First-principles data

formula & space group & method & remark & ΔE_mix vs. Pm Co9Ag2Cu and Pm Ir9Ag2Cu [meV atom⁻¹] \\
\hline
Co3Ir6Ag2Cu & Pm & DFT-r2SCAN & doubtful: it includes the strain energy of another functional's geometry & -1.315 \\